First-principles data

* Pt(100)/Nd2O2S(01-11): r2SCAN+rVV10 (remark: this method failed a lab check: work of separation) work of separation 1.77 J/m²
* CaO2(001)/BaSnF6(10-10): r2SCAN+rVV10 work of separation 0.42 J/m², minimum atom–atom distance between film and substrate 2.37 angstrom, interfacial dipole -0.36 eV
* I4/mcm CoSn2(110) on Fm-3m Cu(100), fit 4: r2SCAN+rVV10 work of separation 2.17 J/m², minimum atom–atom distance between film and substrate 2.42 angstrom, contact potential difference Φ(CoSn2) − Φ(Cu) -0.0944 eV
* Pm-3n V3Sb(100) on Pm-3n V3Sn(100): r2SCAN+rVV10 work of separation 4.95 J/m², minimum atom–atom distance between film and substrate 2.46 angstrom, contact potential difference Φ(V3Sb) − Φ(V3Sn) -0.789 eV
* Zr-ended CaZrO3(010)/Rh(111) interface: r2SCAN+rVV10 (remark: this method failed a lab check: a work of adhesion's change between two substrates) work of separation 1.63 J/m², work of adhesion (lesser of the work of separation and twice the metal surface energy) 1.63 J/m², wetting angle θ 113 degrees
* Si-ended Mo3Si(110)/Cr(110) interface: r2SCAN+rVV10 work of separation 4.10 J/m², work of adhesion (lesser of the work of separation and twice the metal surface energy) 4.10 J/m², wetting angle θ 72 degrees, vertical distance across the interface 1.86 angstrom
* P42/mnm V8N(100) on Fm-3m PbSe(100): r2SCAN+rVV10 (remark: this method failed a lab check: work of separation) work of separation 2.82 J/m²
* LaCrO3(100)/SrCN2(01-12): r2SCAN+rVV10 work of separation 1.26 J/m², minimum atom–atom distance between film and substrate 2.38 angstrom, interfacial dipole 0.967 eV
* Nd2O2Se(01-11)/CuGaS2(101): r2SCAN+rVV10 work of separation 0.597 J/m², minimum atom–atom distance between film and substrate 1.95 angstrom, interfacial dipole -0.520 eV
* Pm-3m RuAl(110) on Pm-3m PrHg(110): r2SCAN+rVV10 work of separation 2.90 J/m², minimum atom–atom distance between film and substrate 2.59 angstrom, contact potential difference Φ(RuAl) − Φ(PrHg) 1.35 eV
* tetragonal HfO2(001)/GeAsSe(001): r2SCAN+rVV10 work of separation 0.488 J/m², minimum atom–atom distance between film and substrate 2.99 angstrom, interfacial dipole 0.779 eV
* cubic HfO2(111)/ZnV2O6(201): r2SCAN+rVV10 work of separation 1.07 J/m², minimum atom–atom distance between film and substrate 1.94 angstrom, interfacial dipole -1.25 eV
* SrSe(100)/AlSb(100): r2SCAN+rVV10 work of separation 0.72 J/m², minimum atom–atom distance between film and substrate 2.53 angstrom, interfacial dipole -2.11 eV
* SnO2(100)/Ca3SiO(100), coincidence cell 4: r2SCAN+rVV10 work of separation 2.16 J/m², minimum atom–atom distance between film and substrate 2.15 angstrom, interfacial dipole 4.06 eV
* Pd16S7(110)/bcc W(110): r2SCAN+rVV10 work of separation 4.28 J/m², minimum atom–atom distance between film and substrate 2.47 angstrom, contact potential difference Φ(Pd16S7) − Φ(W) -0.172 eV
* P-3m1 Zr5Te6(10-11) on P6/mmm La10Si8O3(10-10): r2SCAN+rVV10 work of separation 1.19 J/m², minimum atom–atom distance between film and substrate 2.24 angstrom, contact potential difference Φ(Zr5Te6) − Φ(La10Si8O3) 1.63 eV
* LiCl(001)/Rh(001) interface: r2SCAN+rVV10 (remark: this method failed a lab check: a work of adhesion's change between two substrates) work of separation 0.69 J/m², work of adhesion (lesser of the work of separation and twice the metal surface energy) 0.69 J/m², wetting angle θ 141 degrees
* C2/m NbSb2(20-1) on Fm-3m Cu(100), fit 2: r2SCAN+rVV10 work of separation 2.13 J/m², minimum atom–atom distance between film and substrate 2.44 angstrom, contact potential difference Φ(NbSb2) − Φ(Cu) 0.290 eV
* Mn2Au(001)/FeBO3(10-14): r2SCAN+rVV10 (remark: this method failed a lab check: work of separation) work of separation 1.87 J/m²
* Li2Se(110)/Ge(110), coincidence cell 2: r2SCAN+rVV10 work of separation 1.08 J/m², minimum atom–atom distance between film and substrate 2.54 angstrom, interfacial dipole -1.48 eV
* F-43m AlAs(110) on Ia-3 In2O3(110): r2SCAN+rVV10 work of separation 1.51 J/m², minimum atom–atom distance between film and substrate 1.76 angstrom, interfacial dipole 1.14 eV
* Sr3GeO(100)/tetragonal BaTiO3(110): r2SCAN+rVV10 work of separation 1.09 J/m², minimum atom–atom distance between film and substrate 2.44 angstrom
* Fm-3m KCl(100) on Pnma Mg2SiO4(010): r2SCAN+rVV10 work of separation 0.87 J/m², minimum atom–atom distance between film and substrate 2.31 angstrom, interfacial dipole -0.18 eV
* KO(110)/NiF2(100): r2SCAN+rVV10 work of separation 0.902 J/m², minimum atom–atom distance between film and substrate 2.04 angstrom, interfacial dipole -3.80 eV